Calculated properties

orthorhombic CoP by PBEsol+DMFT → Sommerfeld coefficient 2.954 mJ/(mol K²)
Ni5AsTe2 [I4/mmm], 2D slab, 1-layer-thick film by PBEsol+DMFT → Sommerfeld coefficient 16.640 mJ/(mol K²)
VTiTa2N4 [P4mm] by PBEsol+DMFT → Sommerfeld coefficient 13.328 mJ/(mol K²)
Al4CoY2Ge2 [I4/mmm], (001) surface plane, 9.7 Å slab by PBEsol+DMFT → Sommerfeld coefficient 19.773 mJ/(mol K²)